* NbDySrBaO6 in F-43m: SevenNet-0 (machine-learned potential) volume of the unit cell (40 atoms) 614.2 Å³
* Na2Hf2O5 in C2/m: PET-OMat-S (machine-learned potential) volume of the unit cell (18 atoms) 306.3 Å³, volume per atom 17.02 Å³
* Cu5Ni2Sc2 in C2/m: PBEsol volume of the conventional unit cell 235.1 Å³, number of formula units Z 2
* Al11NaO17 in P6_3/mmc: HSEsol conventional cell volume 601.5 Å³, number of atoms in the cell 58
* In3AgAs2S2 in P-4m2: HSE06+D3 unit cell volume 204.0 Å³, number of formula units Z 1, volume per atom 25.50 Å³
* rhombohedral Sb2Se3 in R-3m: LDA volume of the conventional unit cell (hexagonal axes) 378.8 Å³, number of formula units Z 3
* BaLa2In3 in P4/mmm: r2SCAN cell volume V (6 atoms) 200.5 Å³
* Sr3SSe2 in P-3m1: HSE06 unit cell volume (Z = 1) 178.0 Å³, volume per atom 29.67 Å³
* beta-brass (ZnCu) in Pm-3m: optB88-vdW unit cell volume 25.96 Å³, number of formula units Z 1, volume per atom 12.98 Å³
* InAlPtBa in Cm: r2SCAN unit cell volume (Z = 2) 214.8 Å³
* Cs2Te2O5 in Imm2: r2SCAN volume of the unit cell (Z = 2) 404.3 Å³, volume per atom 22.46 Å³
* W5Nb3Se8S8 in P1: PBE+D3(BJ) unit-cell volume 459.3 Å³, number of formula units Z 1, volume per atom 19.14 Å³
* Cd3Be2S5 in Imm2: PET-OMat-S (machine-learned potential) conventional cell volume 414.9 Å³, number of atoms in the cell 20, volume per atom 20.74 Å³
* In8RhP7F48 in P1: r2SCAN conventional cell volume 958.1 Å³, number of formula units Z 1
* Cr2Ti2HfN5 in R3m: SevenNet-0 (machine-learned potential) unit-cell volume (hexagonal axes, Z = 3) 296.0 Å³, volume per atom 9.868 Å³
* W4Ru in I4/m: PET-OMAD-S (machine-learned potential) unit cell volume 153.3 Å³, number of formula units Z 2
* VK3S2Se2 in Cmm2: PBEsol unit cell volume (Z = 2) 913.9 Å³, volume per atom 57.12 Å³
* CuCo2Mo in I4/mmm: MACE-MPA-0 (machine-learned potential) volume of the unit cell 95.49 Å³, number of formula units Z 2, volume per atom 11.94 Å³
* Cu4CsS3 in P4/mmm: PBEsol conventional cell volume 144.7 Å³, number of formula units Z 1, volume per atom 18.09 Å³
* CO2 in Pbcn: LDA cell volume V (12 atoms) 149.4 Å³, volume per atom 12.45 Å³
* Ba2LaF7 in Cm: r2SCAN unit cell volume (20 atoms) 333.8 Å³, volume per atom 16.69 Å³
* MoTiZnO6 in R3: r²SCANh unit cell volume (hexagonal axes, 27 atoms) 314.3 Å³
* Al3Pd4Hf in R-3m: PBEsol volume of the conventional unit cell (hexagonal axes) 362.6 Å³, number of atoms in the cell 24
* V4HfSi3 in I4/mcm: r2SCAN unit-cell volume (Z = 4) 445.7 Å³